DFT results

Compound & System & Method & Remark & Relative energy (Ge site in bulk-like Si0.25Ge0.75 vs. main interface site) [eV] & Relative energy (substituting for Si in atomic layer 3 of Si0.25Ge0.75, vs. main interface site) [eV] & ΔE vs. main interface site (Ge site, Si0.25Ge0.75 atomic layer 1) [eV] & E(Ge site, interior of Ge) − E(main interface site) [eV] \\
\hline
Ge/Si0.25Ge0.75(001) heterojunction with an interfacial Ge or Si atom replaced by Te & sheet concentration of 1.59×10¹⁴ atoms/cm² & HSE06 hybrid DFT & the alloy is an ordered stand-in & 0.03 & -0.01 & 0.00 & 0.04 \\